Computed values

bcc Nb(110) deposited on A-type Nd2O3(0001) | r2SCAN+rVV10 (remark: this method failed a lab check: work of separation) | W_sep: 1.76 J m⁻²
C2/c SrSiO3(100) on Fm-3m K2S(110), fit 2 | r2SCAN+rVV10 | W_sep: 0.831 J m⁻² | shortest film–substrate distance: 2.55 angstrom | interface dipole Δ: -0.457 eV
tetragonal ThOSe(001) deposited on cubic BaO(100) | r2SCAN+rVV10 | W_sep: 0.40 J m⁻² | shortest film–substrate distance: 3.75 angstrom | interface dipole Δ: 1.55 eV
fcc Rh(100) deposited on cubic LaZn(100), lattice match 3 | r2SCAN+rVV10 | W_sep: 4.77 J m⁻² | shortest film–substrate distance: 2.50 angstrom | work function difference (film minus the substrate): 1.02 eV
Pm-3m TmAu(110) on Fd-3m ScNi2(110) | r2SCAN+rVV10 | W_sep: 3.25 J m⁻² | shortest film–substrate distance: 2.52 angstrom | work function difference (film minus the substrate): -0.600 eV
CaFe2O4-type SrY2O4(001) deposited on cubic CaO(100) | r2SCAN+rVV10 | W_sep: 1.23 J m⁻² | shortest film–substrate distance: 2.37 angstrom | interface dipole Δ: 0.809 eV
cubic CdSe(111)A deposited on rhombohedral Bi2Te3(0001) | r2SCAN+rVV10 | W_sep: 0.348 J m⁻² | shortest film–substrate distance: 3.18 angstrom | interface dipole Δ: 0.423 eV
P4/nmm ZrS(001) on P4/nmm NdOBr(001) | r2SCAN+rVV10 (remark: this method failed a lab check: work of separation) | W_sep: 0.27 J m⁻²
cubic CsF(100) deposited on cubic CdS(100) | r2SCAN+rVV10 | W_sep: 0.549 J m⁻² | shortest film–substrate distance: 2.26 angstrom | interface dipole Δ: -1.97 eV
Pnnm InS(010) on P63/mmc WSe2(0001) | r2SCAN+rVV10 | W_sep: 0.271 J m⁻² | shortest film–substrate distance: 3.47 angstrom | interface dipole Δ: 0.320 eV
P6/mmm YCu5(10-10) on I4/mmm NbPd3(001) | r2SCAN+rVV10 | W_sep: 3.57 J m⁻² | shortest film–substrate distance: 2.36 angstrom | work function difference (film minus the substrate): -0.36 eV
stannite Cu2CdGeTe4(110) deposited on orthorhombic ScAlN2(110) [wurtzite (10-10)] | r2SCAN+rVV10 | W_sep: 0.93 J m⁻² | shortest film–substrate distance: 1.89 angstrom | interface dipole Δ: 1.16 eV
rhombohedral BaTiF6(01-12) deposited on rhombohedral GeTe(11-20) | r2SCAN+rVV10 | W_sep: 0.24 J m⁻² | shortest film–substrate distance: 2.33 angstrom | interface dipole Δ: -0.01 eV
Pb(001) on Ni2Si(101) (Co2Si structure) | r2SCAN+rVV10 | W_sep: 1.71 J m⁻² | effective work of adhesion min(W_sep, 2γ_metal): 0.93 J m⁻² | equilibrium contact angle: 0 deg | interfacial spacing d: 1.96 angstrom
Au(001) on HfO2(111) (baddeleyite structure) | r2SCAN+rVV10 (remark: this method failed a lab check: a work of adhesion's change between two substrates) | W_sep: 0.740 J m⁻² | effective work of adhesion min(W_sep, 2γ_metal): 0.744 J m⁻² | equilibrium contact angle: 118 deg
antifluorite Na2Te(111) deposited on antifluorite K2Te(111) | r2SCAN+rVV10 | W_sep: 0.244 J m⁻² | shortest film–substrate distance: 3.18 angstrom | interface dipole Δ: 0.396 eV